crystal; symmetry; functional; remark; result
AlIr gate on amorphous ZrO2; -; r2SCAN with HSE06 band edges; "a learned potential made the glass; doubtful"; p-SBH 3.815 eV
InV3O9; #15; HSE; -; computed band gap 4.20 eV
K2Mg2Ge2O7; #162; r²SCAN; -; formation enthalpy -2.28 eV per atom
(221) Cu3Au-type Mn3Ge surface; -; r²SCAN; -; γ_surf 1.49 J m-2